Calculated properties

formula, space group, functional, result
Al2InP2Sb, "Imm2, No. 44", PET-OMAD-S (machine-learned potential), ΔEf -0.3 eV per atom
Rh2SrZr, "P4/mmm, No. 123", HSE, lowest Γ-point phonon frequency excluding acoustic modes (imaginary reported as negative) 76.22 cm^-1